DFT results

Compound & Space group & Functional & Result \\
\hline
monoclinic ordered Ga$_{0.75}$Al$_{0.25}$Sb$_{0.25}$As$_{0.75}$ & #6 & r2SCAN & wavenumber of the lowest-lying optical phonon at the Brillouin zone centre (negative if imaginary) 49.32 cm^-1 \\
Rb2TlBr3 & Immm & MACE-MPA-0 (machine-learned potential) & wavenumber of the lowest-lying optical phonon at the Brillouin zone centre (negative if imaginary) 16.99 cm^-1 \\
cubic ScRhNiZn & #216 & PBEsol & wavenumber of the lowest-lying optical phonon at the Brillouin zone centre (negative if imaginary) 162.7 cm^-1; dimensionless electron–phonon coupling λ$_{el}$-ph 0.313; electron mean free path at 300 K 9.973 nm \\
tetragonal Ru$_{3}$NiSi$_{2}$ & #115 & PBEsol & wavenumber of the lowest-lying optical phonon at the Brillouin zone centre (negative if imaginary) 129.2 cm^-1 \\